Computed values

Formula, Symmetry, Case, Method, Result
rhombohedral HoInTe2, "R-3m, No. 166", -, r2SCAN+rVV10, Ho 5d PDOS per atom integrated over occupied states 1.9; In 5s PDOS per atom integrated over occupied states 1.9; occupied In 5s band center relative to the Fermi level -4.49 eV; In 5p PDOS per atom integrated over occupied states 1.1; Te 5s PDOS per atom integrated over occupied states 1.7; occupied Te 5s band center relative to the Fermi level -12.10 eV
cubic ScIr2Ga, "Fm-3m, No. 225", -2% (110) biaxial strain, r2SCAN meta-GGA, wavenumber of the lowest-lying optical phonon at the Brillouin zone centre (negative if imaginary) 156.2 cm^-1